Q: What does r²SCAN+U give for strontium cobalt tantalum oxide (Sr2CoTaO6) [Fm-3m]?
A: The elastic stiffness constant C11 is 372 GPa, the elastic stiffness constant C12 is 100 GPa and the elastic stiffness constant C44 is 113 GPa.

Q: What does r2SCAN give for LaCuAl4 [Cmcm]?
A: The elastic stiffness constant C11 is 166 GPa, the elastic stiffness constant C12 is 36.8 GPa, the elastic stiffness constant C13 is 58.8 GPa, the elastic stiffness constant C22 is 171 GPa, the elastic stiffness constant C23 is 36.4 GPa and the elastic stiffness constant C33 is 149 GPa.

Q: What does r2SCAN give for yttrium nickel silicide (YNi9Si3) [C2/m]?
A: The elastic stiffness constant C11 is 328 GPa, the elastic stiffness constant C12 is 119 GPa, the elastic stiffness constant C13 is 127 GPa, the elastic stiffness constant C22 is 314 GPa, the elastic stiffness constant C23 is 147 GPa and the elastic stiffness constant C33 is 337 GPa.

Q: What does r2SCAN give for CaLa3Rh intermetallic [Pm-3m]?
A: The elastic stiffness constant C11 is 52.4 GPa, the elastic stiffness constant C12 is 29.8 GPa and the elastic stiffness constant C44 is 11.5 GPa.

Q: What does r2SCAN give for half-Heusler MnNiSb?
A: The elastic stiffness constant C11 is 179 GPa, the elastic stiffness constant C12 is 77.1 GPa and the elastic stiffness constant C44 is 60.2 GPa.

Q: What does r2SCAN give for YAu4 intermetallic [I4/m]?
A: The elastic stiffness constant C11 is 148 GPa, the elastic stiffness constant C12 is 115 GPa, the elastic stiffness constant C13 is 114 GPa, the elastic stiffness constant C33 is 140 GPa, the elastic stiffness constant C44 is 42.7 GPa and the elastic stiffness constant C66 is 40.0 GPa.

Q: What does r²SCAN+rVV10 give for potassium gadolinium telluride (KGdTe2) [R-3m]?
A: The elastic stiffness constant C11 is 62.2 GPa, the elastic stiffness constant C12 is 16.4 GPa, the elastic stiffness constant C13 is 19.8 GPa, the elastic stiffness constant C33 is 47.5 GPa, the elastic stiffness constant C44 is 22.6 GPa and the elastic stiffness constant C14 is 9.5 GPa.

Q: What does r2SCAN give for Hf4ZrFe5 intermetallic [P4/mmm]?
A: The elastic stiffness constant C11 is 279 GPa, the elastic stiffness constant C12 is 82.6 GPa, the elastic stiffness constant C13 is 75.6 GPa, the elastic stiffness constant C33 is 321 GPa, the elastic stiffness constant C44 is 62.5 GPa and the elastic stiffness constant C66 is 67.9 GPa.

Q: What does r²SCAN+rVV10 give for tin sulfide (SnS2) [R-3m]?
A: The elastic stiffness constant C11 is 135 GPa, the elastic stiffness constant C12 is 35.3 GPa, the elastic stiffness constant C13 is 10.9 GPa, the elastic stiffness constant C33 is 27.7 GPa, the elastic stiffness constant C44 is 9.1 GPa and the elastic stiffness constant C14 is -1.5 GPa.

Q: What does r2SCAN give for Au2InAl [P21/m]?
A: The elastic stiffness constant C11 is 134 GPa, the elastic stiffness constant C12 is 107 GPa, the elastic stiffness constant C13 is 66.2 GPa, the elastic stiffness constant C22 is 151 GPa, the elastic stiffness constant C23 is 89.4 GPa and the elastic stiffness constant C33 is 109 GPa.

Task: estimate the r²SCAN+rVV10 result for beta-GeS2 [P21/c].
Answer: elastic stiffness constant C11 57.2 GPa, elastic stiffness constant C12 6.1 GPa, elastic stiffness constant C13 3.3 GPa, elastic stiffness constant C22 57.2 GPa, elastic stiffness constant C23 3.6 GPa and elastic stiffness constant C33 17.2 GPa

Q: What does r²SCAN+rVV10 give for Te2SO7 [Pmn21]?
A: The elastic stiffness constant C44 is 28.1 GPa, the elastic stiffness constant C55 is 28.3 GPa and the elastic stiffness constant C66 is 24.0 GPa.

Q: What does r2SCAN give for α-SrSiO3 [C2/c]?
A: The elastic stiffness constant C46 is 1.3 GPa.

Task: estimate the r2SCAN result for CaBO2(OH) [P21/c].
Answer: elastic stiffness constant C46 13.5 GPa

Q: What does r²SCAN+rVV10 give for Sn3Te2S [Immm]?
A: The elastic stiffness constant C44 is 13.7 GPa, the elastic stiffness constant C55 is 63.8 GPa and the elastic stiffness constant C66 is 17.8 GPa.

Task: estimate the r2SCAN result for Y2ScInS6 [R3].
Answer: elastic stiffness constant C15 3.3 GPa